Simulation summary

LuCrB4 (#55) by DFT (r2SCAN) → average volume per atom 9.4 Å^3/atom